formula & symmetry & method & real part of the dielectric function at 633 nm & Im(ε) at 633 nm \\
\hline
SrAuZn & P$\bar{6}$m2 & DFT-r2SCAN & -7.2 & 13 \\
Zr$_{2}$Rh$_{5}$Ga & Pbam & DFT-r2SCAN & 17 & 26 \\
MoCr$_{3}$Ga$_{2}$C$_{2}$ & P3m1 & DFT-r2SCAN & 9.6 & 21 \\
SrRh$_{4}$Si$_{3}$ & P4/mmm & DFT-r2SCAN & -0.41 & 20 \\
Y2Pd3Au2 & C2/m & DFT-r2SCAN & 0.45 & 14 \\
BaSr2Ga4 & Immm & DFT-r2SCAN & -0.10 & 14 \\
La$_{2}$CoCu & P4/mmm & DFT-r2SCAN & 4.8 & 15 \\
Ti$_{3}$NiRhIrGa$_{3}$ & P$\bar{6}$ & DFT-r2SCAN & 9.5 & 27 \\